First-principles data

β-lead(IV) oxide | DFT (r2SCAN) | unit cell volume (6 atoms) 85.10 Å³
BiGa$_{4}$As$_{3}$ (No. 215) | r2SCAN+rVV10 | unit cell volume 196.6 Å³ | number of formula units Z 1
D019 Ti3In (P63/mmc) | DFT-PBEsol | unit cell volume 139.1 Å³ | number of formula units Z 2
SiGe7 (P-4m2) | DFT (r2SCAN) | unit cell volume 179.3 Å³ | number of formula units Z 1 | volume per atom 22.41 Å³
Ba2CuO2Te (P4/mmm) | PET-OMat-S (machine-learned potential) | unit cell volume (6 atoms) 137.1 Å³
PtCo$_{2}$Fe (No. 10) | CHGNet 0.3.0 (machine-learned potential) | unit cell volume 49.12 Å³ | number of atoms in the cell 4
Co$_{8}$MoWTa$_{2}$ (No. 156) | r2SCAN+rVV10 | unit cell volume 149.2 Å³ | number of formula units Z 1
lithium aluminum disulfide (No. 122) | DFT-PBE | unit cell volume (16 atoms) 322.4 Å³
BiAsTeSe2 (R3m) | optB86b-vdW | unit cell volume (hexagonal axes) 413.9 Å³ | number of formula units Z 3 | volume per atom 27.59 Å³
Sn$_{2}$Pd$_{2}$Y (No. 139) | DFT (r2SCAN) | unit cell volume (10 atoms) 219.2 Å³
Nb$_{3}$HfN$_{4}$ (No. 25) | PET-MAD-S 1.6 (machine-learned potential) | unit cell volume 86.97 Å³ | number of formula units Z 1
zinc-blende GeC (F-43m) | AM05 | unit cell volume 94.97 Å³ | number of atoms in the cell 8 | volume per atom 11.87 Å³